Computed values

| Compound | Space group | System | Method | RPBE-calculated adsorption energy E_ads for CO [eV] |
|---|---|---|---|---|
| Ta6Ru6AsTe23 | Cm | (100) surface | RPBE | 0.21 |